DFT results

Calculations on orthorhombic Ga4Rh2ScY (Amm2) with DFT (r2SCAN) yield an interband ε2 (3 eV) of 12 and an interband ε2 (5 eV) of 8.9. With DFT (r2SCAN), we obtain for tetragonal Ru2NbSc (P4/mmm) an interband ε2 (0.5 eV) of 14, an interband ε2 (0.75 eV) of 27, an interband ε2 (1 eV) of 26, an interband ε2 (1.25 eV) of 25, an interband ε2 (1.5 eV) of 24 and an interband ε2 (2 eV) of 36. With r2SCAN+rVV10, we obtain for La6Ge2PSe3 (C2/m) an interband ε2 (3 eV) of 7.7 and an interband ε2 (5 eV) of 7.6. With DFT (r2SCAN), we obtain for rhombohedral GaFe (R-3m) an interband ε2 (0.5 eV) of 43, an interband ε2 (0.75 eV) of 44, an interband ε2 (1 eV) of 46, an interband ε2 (1.25 eV) of 46, an interband ε2 (1.5 eV) of 38 and an interband ε2 (2 eV) of 25.